Simulation summary

formula  symmetry  theory  remark  result
La$_3$NiCu$_3$  C2/m, no. 12  PET-OMat-S (machine-learned potential)  -  unit cell volume (28 atoms) 639.3 Å³
V2CN  P63/mmc  r²SCAN  -  unit cell volume 141.6 Å³; number of atoms in the cell 16
BaSb$_2$O$_6$  P$\bar{3}$1m, no. 162  r²SCAN  -  unit cell volume (Z = 1) 142.3 Å³
Cu$_3$NbTe$_2$Se$_2$  Cmm2, no. 35  r²SCAN+rVV10  -  unit cell volume (Z = 2) 382.6 Å³
Sc$_5$Ir$_6$Al  Immm, no. 71  HSE06  -  unit cell volume 381.5 Å³; number of atoms in the cell 24
As$_2$O$_2$S  C2/c, no. 15  PBEsol  -  unit cell volume (Z = 4) 379.1 Å³
cubic BaF2  Fm-3m  RPBE  -  unit cell volume (12 atoms) 258.2 Å³
CuPdNi$_2$  P2/m, no. 10  EAM (force field)  -  unit cell volume (4 atoms) 49.05 Å³; volume per atom 12.26 Å³
CaB$_2$O$_4$  I4/m, no. 87  r²SCAN+D3(BJ)  -  unit cell volume (Z = 2) 134.1 Å³
AuNiO2  P63/mmc  MACE-MPA-0 (machine-learned potential)  -  unit cell volume (8 atoms) 95.14 Å³
monoclinic Al2 As3 Ga1 In1 Sb1  Cm, no. 8  HSE06  -  unit cell volume 332.5 Å³; number of formula units Z 2; volume per atom 20.78 Å³
fcc Hf  -  PET-OMAD-S (machine-learned potential)  -  unit cell volume 86.56 Å³; number of atoms in the cell 4
Pb$_2$O$_3$  P2$_1$/c, no. 14  PBEsol  -  unit cell volume (20 atoms) 308.6 Å³
cubic Cs2CaMnCl6  No. 225  r²SCAN+U+rVV10  -  unit cell volume (Z = 4) 1139 Å³
WC-type TaN  -  PBE  -  unit cell volume (Z = 1) 21.88 Å³; volume per atom 10.94 Å³
Zr$_3$Nb$_3$C$_4$  P3m1, no. 156  r²SCAN  -  unit cell volume 145.6 Å³; number of atoms in the cell 10
FeNiAl$_2$  P4/mmm, no. 123  EAM (force field)  -  unit cell volume (4 atoms) 53.34 Å³
stannite Cu$_2$CdGeSe$_4$  I$\bar{4}$2m, no. 121  PBEsol  -  unit cell volume (16 atoms) 363.3 Å³
La$_4$In$_2$O  I4/mmm, no. 139  PBEsol  -  unit cell volume 402.4 Å³; number of atoms in the cell 14; volume per atom 28.74 Å³
SiGeBi$_2$Te$_6$  P31m, no. 157  LDA  -  unit cell volume (10 atoms) 316.8 Å³
Ba$_3$SrZn$_3$Cl$_{14}$  P31m, no. 157  r²SCAN  -  unit cell volume (Z = 1) 540.0 Å³; volume per atom 25.72 Å³
Ba$_{11}$Te$_9$Cl$_4$  R$\bar{3}$m, no. 166  r²SCAN+rVV10  -  unit cell volume (hexagonal axes, 72 atoms) 2921 Å³
FeSn4  P4/mcc  PBEsol  -  unit cell volume 219.8 Å³; number of atoms in the cell 10
V$_2$Pd$_2$C  R$\bar{3}$m, no. 166  r²SCAN  -  unit cell volume (hexagonal axes, 15 atoms) 185.4 Å³
Ga$_5$PAsSb$_3$  R3m, no. 160  PBE0  -  unit cell volume (hexagonal axes) 775.6 Å³; number of atoms in the cell 30
ThNF  R$\bar{3}$m, no. 166  r²SCAN  -  unit cell volume (hexagonal axes, 18 atoms) 282.7 Å³
Fe$_2$InO  I4$_1$/amd, no. 141  CHGNet 0.3.0 (machine-learned potential)  not the ground state  unit cell volume 276.2 Å³; number of atoms in the cell 16
Ga$_2$Te$_5$  Cmc2$_1$, no. 36  rev-vdW-DF2  -  unit cell volume (28 atoms) 898.4 Å³
V$_3$Cu$_4$  Fmmm, no. 69  PBEsol  -  unit cell volume 336.6 Å³; number of atoms in the cell 28
TiMo$_3$  Immm, no. 71  PET-OMat-S (machine-learned potential)  -  unit cell volume (16 atoms) 251.9 Å³
InGa2Sb2As  Imm2  PBE  -  unit cell volume 356.7 Å³; number of formula units Z 2
Ti$_2$TaSn  Cmcm, no. 63  r²SCAN  -  unit cell volume 287.2 Å³; number of atoms in the cell 16